When CaCu$_4$Al$_8$ (I4/mmm, No. 139) is calculated with phonons alone in r2SCAN, at 300 K, the electron mean free path λ at 300 K (r2SCAN) is 20.3 nm.

When LuCo$_2$Si$_2$ (P4/nmm, No. 129) is calculated with phonons alone in r2SCAN, at 300 K, the electron mean free path λ at 300 K (r2SCAN) is 2.7 nm.